* cubic BAs (space group F-43m), +2% biaxial strain in the (001) plane: PBEsol B0 125 GPa [observed: unstrained BAs (cubic, F-43m): bulk modulus = 148 GPa]